## Ca3Al2As4 (C2/c)
QSGW results
calculated VBM–CBM gap: 1.96 eV

## UMnSr₂S₅ (Cmc2₁, orthorhombic)
r²SCAN results
calculated VBM–CBM gap: 0.86 eV

## Sn₅Ag₃Sr₂ (Ibam, orthorhombic)
r²SCAN results
calculated VBM–CBM gap: 0.00 eV

## LaPtSn (P-6m2), -2.4% biaxial strain in the (11-20) plane
r2SCAN+rVV10 results
calculated VBM–CBM gap: 0.00 eV